Tl4SnTe3 [I4/mcm] was studied in r²SCAN, where its cell volume equals 1049 Å³ and its number of formula units Z equals 4.